Computed values

r²SCAN run on Ta₅CoSi₂ (space group I4/mcm, no. 140) finished: bulk modulus = 214 GPa
r²SCAN run on Sm₄Mg₃Co₂ (space group P2/m, no. 10) finished: bulk modulus = 44 GPa
PET-OMat-S (machine-learned potential) run on Mg₄BC (space group P3m1, no. 156) finished: bulk modulus = 70 GPa
r²SCAN run on V2Ni9Zn (space group P4/mmm) finished: bulk modulus = 224 GPa
r²SCAN run on GaAl₅P₃As₃ (space group Pmm2, no. 25) finished: bulk modulus = 83 GPa
r²SCAN run on ordered Mg₀.₅Zn₀.₅TiAl₂ (space group Pmmm, no. 47) finished: bulk modulus = 102 GPa
PET-OMat-S+D3(BJ) (machine-learned potential) run on Zn₃Zr₂TiN₆ (space group P31m, no. 157) finished: bulk modulus = 183 GPa
r2SCAN+U run on SrFeIrO5 (space group P-1) finished: bulk modulus = 92 GPa
r²SCAN run on La7Ir5 (space group C2/m) finished: bulk modulus = 68 GPa
MACE-MPA-0 (machine-learned potential) run on Sr₂ZrAu₃Sb₄ (space group P4̄m2, no. 115) finished: bulk modulus = 62 GPa
r2SCAN+U run on perovskite CrPuO₃ finished: bulk modulus = 196 GPa
PBEsol run on NdRhIn2 (space group Cmcm) finished: bulk modulus = 94 GPa